DFT results

crystal	symmetry	case	theory	result	lab value
LiZrIrSn intermetallic	F-43m	-	r2SCAN+D3(BJ)	lowest zone-center optical phonon frequency (negative if imaginary) 156.6 cm^-1; ε_∞ (isotropic average) 15.52; n_∞ (orientational average) 3.939; extraordinary minus ordinary refractive index 0.000	-
Mg3Sb2O8	R-3m	-	PET-OMAD-S+D3(BJ) (machine-learned potential)	lowest zone-center optical phonon frequency (negative if imaginary) 162.5 cm^-1	-
Cu3Au-type HfIr3	-	shear strain of +2.25% between the [001] and [110] directions	HSE06	lowest zone-center optical phonon frequency (negative if imaginary) 135.3 cm^-1	-
KHO	Cmc21	-	r2SCAN	lowest zone-center optical phonon frequency (negative if imaginary) 66.64 cm^-1; ε_∞ (isotropic average) 2.366; n_∞ (orientational average) 1.538	KHO (orthorhombic): refractive index = 1.497 (at 589 nm, greatest principal value)
Au3BiSe4	C2/m	on the lattice of Ag3BiSe4	PET-OMAD-S (machine-learned potential)	lowest zone-center optical phonon frequency (negative if imaginary) -94.20 cm^-1	-
barium iridium nickel oxide Ba2IrNiO6	Fm-3m	+3% isotropic strain within the (001) plane	r2SCAN	lowest zone-center optical phonon frequency (negative if imaginary) 105.5 cm^-1	-
CoCu8 intermetallic	I4/mmm	-	EAM (force field)	lowest zone-center optical phonon frequency (negative if imaginary) 138.1 cm^-1	-
Li3BiSe3S	Cm	-	r2SCAN	lowest zone-center optical phonon frequency (negative if imaginary) 54.80 cm^-1	-
AcScTeO6	P312	-	PBEsol+D3(BJ)	lowest zone-center optical phonon frequency (negative if imaginary) 82.45 cm^-1; ε_∞ (isotropic average) 3.964; n_∞ (orientational average) 1.991; extraordinary minus ordinary refractive index -0.114	-
ScAs3Se4Te2	Cm	-	MACE-MPA-0+D3(BJ) (machine-learned potential)	lowest zone-center optical phonon frequency (negative if imaginary) 49.78 cm^-1	-
silver copper antimonide AgCuSb	F-43m	-3% isotropic strain within the (001) plane	HSE06	lowest zone-center optical phonon frequency (negative if imaginary) 83.75 cm^-1	-
Rh3Ir intermetallic	Pm-3m	-	PBEsol	lowest zone-center optical phonon frequency (negative if imaginary) 162.3 cm^-1	-
MoSi2-type Ti2Pd	-	-4.5% isotropic strain within the (100) plane	PBEsol	lowest zone-center optical phonon frequency (negative if imaginary) 167.2 cm^-1	-
V2Pb intermetallic	I4/mmm	-	PBEsol	lowest zone-center optical phonon frequency (negative if imaginary) 144.7 cm^-1	-
TaW4 intermetallic	R-3m	+2% biaxial strain parallel to (11-20), zero out-of-plane strain	PET-OMAD-S (machine-learned potential)	lowest zone-center optical phonon frequency (negative if imaginary) 141.7 cm^-1	-
magnesium molybdenum oxide MgMo2O4	Fd-3m	-	PET-OMAD-S (machine-learned potential)	lowest zone-center optical phonon frequency (negative if imaginary) -385.6 cm^-1	-